r2SCAN with HSE06 band edges run on rock-salt SrO (Fm-3m), Li on Sr's site, in the growth that favours it most (remark: further charges may be stable) finished: ΔE_f(q = +1) with the Fermi energy at the VBM = 2.24 eV, ΔE_f(q = 0) with the Fermi energy at the VBM = 1.93 eV, ΔE_f(q = -1) with the Fermi energy at the VBM = 2.89 eV
r2SCAN with HSE06 band edges run on Li5 O6 Re1 (C2/m), interstitial oxygen (Oᵢ), in the growth that favours it most finished: ΔE_f(q = +3) with the Fermi energy at the VBM = -0.37 eV, ΔE_f(q = +2) with the Fermi energy at the VBM = 0.25 eV, ΔE_f(q = +1) with the Fermi energy at the VBM = 1.07 eV, ΔE_f(q = 0) with the Fermi energy at the VBM = 3.30 eV, ΔE_f(q = -2) with the Fermi energy at the VBM = 11.25 eV
r2SCAN+rVV10 with HSE06 band edges run on ordered Ca₃BiAs₀.₅P₀.₅ (P2₁/c), carbon replacing phosphorus (C_P), in the growth that favours it most (remark: further charges may be stable) finished: ΔE_f(q = 0) with the Fermi energy at the VBM = 2.49 eV, ΔE_f(q = -1) with the Fermi energy at the VBM = 3.10 eV
r2SCAN with HSE06 band edges run on Rh2O3(II)-type Ga₂O₃, vacant gallium site (Va_Ga), in the growth that favours it most (remark: further charges may be stable) finished: ΔE_f(q = +1) with the Fermi energy at the VBM = 3.54 eV, ΔE_f(q = 0) with the Fermi energy at the VBM = 5.53 eV, ΔE_f(q = -1) with the Fermi energy at the VBM = 7.30 eV, ΔE_f(q = -2) with the Fermi energy at the VBM = 9.14 eV, ΔE_f(q = -3) with the Fermi energy at the VBM = 11.52 eV